According to HSE06 + spin-orbit coupling, Y3GaC [Pm-3m] has a relaxation-time-normalized electrical conductivity of the undoped crystal at 300 K of 12 ×10¹⁸ per Ω m s, a relaxation-time-normalized electrical conductivity of the undoped crystal at 600 K of 14 ×10¹⁸ per Ω m s and a relaxation-time-normalized electrical conductivity of the undoped crystal at 900 K of 19 ×10¹⁸ per Ω m s.